Computed values

With B3LYP+SOC, we obtain for rhombohedral ordered Mg2NBr0.5I0.5 in R-3m a unit cell volume (hexagonal axes, 24 atoms) of 403.5 Å³.